Computed values

Task: estimate the r2SCAN result for 6H-SrIrO₃ in C2/c.
Answer: n(Ir 5d) per atom summed over filled states 6.7, occupied Ir 5d band centre relative to EF -3.69 eV, n(O 2p) per atom summed over filled states 5.0 and occupied O 2p band centre relative to EF -4.35 eV